| formula | symmetry | method | result |
|---|---|---|---|
| Na$_{2}$Ag$_{2}$Ge (sodium silver germanide) | Fdd2, orthorhombic | r2SCAN | cell volume (Z = 8) 922.4 Å³ |
| K$_{2}$CdThTe$_{4}$ (potassium cadmium thorium telluride) | P2/m, monoclinic | PET-MAD-S 1.6+D3(BJ) (machine-learned potential) | unit cell volume (8 atoms) 282.7 Å³ |
| intermetallic Ir$_{10}$NiPt | I4/mmm, tetragonal | vdW-DF-cx | cell volume V (24 atoms) 336.8 Å³ |
| IrMo3Te5 | P-1 | r2SCAN | volume of the conventional unit cell 1523 Å³; number of formula units Z 6; volume per atom 28.21 Å³ |
| intermetallic Ca$_{2}$ZrAu$_{3}$Sn$_{3}$ | Imm2, orthorhombic | r2SCAN | volume of the conventional unit cell 442.4 Å³; number of atoms in the cell 18; volume per atom 24.58 Å³ |
| BeZn$_{3}$Se$_{4}$ (beryllium zinc selenide) | I-42m, tetragonal | r2SCAN | unit-cell volume 339.4 Å³; number of atoms in the cell 16 |
| fluorite-type lutetium dihydride | - | r2SCAN | unit-cell volume (Z = 4) 124.4 Å³ |
| BeZn$_{2}$SSe$_{2}$ | Imm2, orthorhombic | r2SCAN | volume of the conventional unit cell (Z = 2) 237.1 Å³ |